Computed values

At the r2SCAN level, Ba2H2BrCl3 in Pm (remark: doubtful) shows a harmonic mean of the directional hole effective masses of 1.590 m₀.
At the PBEsol level, Zn2Pb2GeO8 in C2/m (remark: doubtful) shows a harmonic mean of the directional hole effective masses of 3.628 m₀.